Simulation summary

CaLaN2H [R3m]
functional: r2SCAN+rVV10
volume of the unit cell (hexagonal axes): 212.0 Å³
number of atoms in the cell: 15

Ba2 Ca1 Sb2 [P21/c]
functional: r2SCAN+rVV10
cell volume V: 826.8 Å³
number of atoms in the cell: 20
volume per atom: 41.34 Å³